{"formula": "hexagonal Ge2TeSe", "sg": "P63mc", "case": "temperature: 600, bands: hse06, carriers: holes, doping: 19", "xc": "derived from strained cells' stresses (r2SCAN+rVV10)", "speed of longitudinal sound [km/s]": 3.3}